{"formula": "BiCrIrO6", "sg": "P4_2nm", "xc": "r²SCAN+U", "energy above hull (E_hull) [meV atom⁻¹]": 101, "DOS(E_F) [per eV per atom]": 0.08, "band-structure Sommerfeld coefficient γ_band [mJ/(mol K²)]": 1.80, "mass per unit volume [g/cm^3]": 8.77, "formation energy E_f calculated with spin–orbit coupling (SOC) [eV per atom]": -1.355}
{"formula": "TlCu2OsCl8", "sg": "P-1", "xc": "r²SCAN+U+rVV10", "energy above hull (E_hull) [meV atom⁻¹]": 40, "DOS(E_F) [per eV per atom]": 0.18, "band-structure Sommerfeld coefficient γ_band [mJ/(mol K²)]": 5.0, "mass per unit volume [g/cm^3]": 4.61, "formation energy E_f calculated with spin–orbit coupling (SOC) [eV per atom]": -0.735}